Computed values

a learned potential, harmonic, at constant volume, without any electrons' part, on a structure that the potential relaxed and DFT didn't gives LiNb3 (Cmme) a lattice specific heat C_v at 298 K (harmonic phonons, ML potential) of 93.6 J/(mol K).
PET-MAD, harmonic, at constant volume, on a structure that the potential relaxed and DFT didn't gives monoclinic Ca2Ga(CN2)2N (Cm) a lattice specific heat C_v at 298 K (harmonic phonons, ML potential) of 174 J/(mol K).
PET-OMat, harmonic, at constant volume, on a structure that the potential relaxed and DFT didn't predicts that Y3ScSi3 (Pmc21) has a lattice specific heat C_v at 298 K (harmonic phonons, ML potential) of 161.7 J/(mol K).
a learned potential, harmonic, at constant volume, without any electrons' part, on a structure that the potential relaxed and DFT didn't gives trigonal SrNi7 (P-3) (element: Sr) a lattice specific heat C_v at 298 K (harmonic phonons, ML potential) of 184.8 J/(mol K).
PET-MAD, harmonic, at constant volume, on a structure that the potential relaxed and DFT didn't gives orthorhombic ZrMo2N4 (Pbcm) a lattice specific heat C_v at 298 K (harmonic phonons, ML potential) of 122.5 J/(mol K).
PET-MAD, harmonic, at constant volume, on a structure that the potential relaxed and DFT didn't gives monoclinic SnTaO4 (C2/c) a lattice specific heat C_v at 298 K (harmonic phonons, ML potential) of 116.4 J/(mol K).
a learned potential, harmonic, at constant volume, on a structure that the potential relaxed and DFT didn't gives cubic Rh4Pt4Si3B (P-43m) (element: B) a lattice specific heat C_v at 298 K (harmonic phonons, ML potential) of 268 J/(mol K).
a learned potential, harmonic, at constant volume, on a structure that the potential relaxed and DFT didn't gives orthorhombic Zr6SiTe2 (Pnma) (element: Te) a lattice specific heat C_v at 298 K (harmonic phonons, ML potential) of 210.6 J/(mol K).
PET-MAD, harmonic, at constant volume, on a structure that the potential relaxed and DFT didn't gives monoclinic SrNb2O5 (P2/m) a lattice specific heat C_v at 298 K (harmonic phonons, ML potential) of 161.6 J/(mol K).
a learned potential, harmonic, at constant volume, without any electrons' part, on a structure that the potential relaxed and DFT didn't predicts that orthorhombic BaMgZnS3 (Pmn2_1) has a lattice specific heat C_v at 298 K (harmonic phonons, ML potential) of 136.8 J/(mol K).
a learned potential, harmonic, at constant volume, without any electrons' part, on a structure that the potential relaxed and DFT didn't gives cubic K2MnF6 (Fm-3m) a lattice specific heat C_v at 298 K (harmonic phonons, ML potential) of 187.2 J/(mol K).
PET-MAD, harmonic, at constant volume, on a structure that the potential relaxed and DFT didn't gives monoclinic SrNbVO6 (P2_1/c) a lattice specific heat C_v at 298 K (harmonic phonons, ML potential) of 171.0 J/(mol K).
a learned potential, harmonic, at constant volume, without any electrons' part, on a structure that the potential relaxed and DFT didn't gives LiSiB (F-43m) a lattice specific heat C_v at 298 K (harmonic phonons, ML potential) of 48.3 J/(mol K).
a learned potential, harmonic, at constant volume, without any electrons' part, on a structure that the potential relaxed and DFT didn't gives monoclinic CaBe8N6 (C2/m) a lattice specific heat C_v at 298 K (harmonic phonons, ML potential) of 204 J/(mol K).
PET-MAD, harmonic, at constant volume, on a structure that the potential relaxed and DFT didn't predicts that monoclinic K3SrF5 (P2_1/m) has a lattice specific heat C_v at 298 K (harmonic phonons, ML potential) of 208.8 J/(mol K).
PET-MAD, harmonic, at constant volume, on a structure that the potential relaxed and DFT didn't predicts that monoclinic Sc3Se5 (C2/m) has a lattice specific heat C_v at 298 K (harmonic phonons, ML potential) of 189.6 J/(mol K).
a learned potential, harmonic, at constant volume, without any electrons' part, on a structure that the potential relaxed and DFT didn't gives monoclinic Ag2NiMnO4 (P2/c) a lattice specific heat C_v at 298 K (harmonic phonons, ML potential) of 155.2 J/(mol K).
a learned potential, harmonic, at constant volume, without any electrons' part, on a structure that the potential relaxed and DFT didn't predicts that tetragonal TiPt7BeSi (I4mm) has a lattice specific heat C_v at 298 K (harmonic phonons, ML potential) of 227 J/(mol K).
PET-MAD, harmonic, at constant volume, on a structure that the potential relaxed and DFT didn't gives orthorhombic Ti2(CN2)N2 (Immm) a lattice specific heat C_v at 298 K (harmonic phonons, ML potential) of 116.2 J/(mol K).
PET-MAD, harmonic, at constant volume, on a structure that the potential relaxed and DFT didn't predicts that monoclinic Sr2GeO3 (P2_1/c) has a lattice specific heat C_v at 298 K (harmonic phonons, ML potential) of 127.8 J/(mol K).
PET-MAD, harmonic, at constant volume, on a structure that the potential relaxed and DFT didn't predicts that monoclinic Ba2SnO3 (P2_1/c) has a lattice specific heat C_v at 298 K (harmonic phonons, ML potential) of 133.2 J/(mol K).
PET-OMat, harmonic, at constant volume, on a structure that the potential relaxed and DFT didn't gives monoclinic FeScTaO5 (P2_1/c) a lattice specific heat C_v at 298 K (harmonic phonons, ML potential) of 156.8 J/(mol K).
PET-MAD, harmonic, at constant volume, on a structure that the potential relaxed and DFT didn't gives Mo3PN4 (R3m) a lattice specific heat C_v at 298 K (harmonic phonons, ML potential) of 142.4 J/(mol K).
a learned potential, harmonic, at constant volume, without any electrons' part, on a structure that the potential relaxed and DFT didn't predicts that MgVO3 (Cmcm) has a lattice specific heat C_v at 298 K (harmonic phonons, ML potential) of 88.5 J/(mol K).